Calculated properties

We ran r²SCAN on Ca2MoO4 (Fd-3m, No. 227) and found that its net moment is 0.00 μB/formula unit. When Hf4Mn3Ir (Pmmm, No. 47) is calculated with LDA, the net moment is 0.71 μB/formula unit.